Computed values

According to r2SCAN meta-GGA, RuCoCr$_{2}$ [Immm] has a NN Co–Ru separation of 2.54 Å and a smallest chromium–chromium separation d$_{min}$ of 2.54 Å.

According to r2SCAN meta-GGA, PtNi$_{7}$ [Fm$\bar{3}$m] has a Ni root mean square displacement (1D RMSD) at 298 K of 0.068 Å and a Pt root mean square displacement (1D RMSD) at 298 K of 0.055 Å.